Calculated properties

B0.6Si0.4O1.46N0.16/4H-SiC
functional: dielectric-dependent PBE0
remark: a learned potential made the glass
calculated Eg (insulator): 9.292 eV

Zn0.8La0.2O1.1/MoSe2 monolayer
functional: dielectric-dependent PBE0
remark: a learned potential made the glass; this method failed its lab check
calculated Eg (insulator): 3.637 eV

Si0.8Zn0.2O1.8/GaN
functional: dielectric-dependent PBE0
remark: a learned potential made the glass
calculated Eg (insulator): 8.28 eV

Ta0.9Sr0.1O2.35/GaN
functional: dielectric-dependent PBE0
remark: a learned potential made the glass
calculated Eg (insulator): 5.733 eV

Ga0.8Tm0.2O1.5/GaN
functional: dielectric-dependent PBE0
remark: a learned potential made the glass; 4f levels left out
calculated Eg (insulator): 4.902 eV

Hf0.8Si0.2O1.45N0.36/MoTe2 monolayer
functional: dielectric-dependent PBE0
remark: a learned potential made the glass; this method failed its lab check
calculated Eg (insulator): 5.290 eV

BaSiO3/SiGe
functional: dielectric-dependent PBE0
remark: a learned potential made the glass; this method failed its lab check
calculated Eg (insulator): 6.904 eV

Ti0.8In0.2O1.38N0.35/Si
functional: dielectric-dependent PBE0
remark: a learned potential made the glass; this method failed its lab check
calculated Eg (insulator): 3.535 eV

DyGaO3/GaN
functional: dielectric-dependent PBE0
remark: a learned potential made the glass; 4f levels left out
calculated Eg (insulator): 5.321 eV

Y2Zr2O7/Ge
functional: dielectric-dependent PBE0
remark: a learned potential made the glass; this method failed its lab check
calculated Eg (insulator): 5.727 eV

LaO0.91N0.39/SiGe
functional: dielectric-dependent PBE0
remark: a learned potential made the glass; this method failed its lab check
calculated Eg (insulator): 2.800 eV

Si0.6P0.4O2.2/WS2 monolayer
functional: dielectric-dependent PBE0
remark: a learned potential made the glass; this method failed its lab check
calculated Eg (insulator): 9.756 eV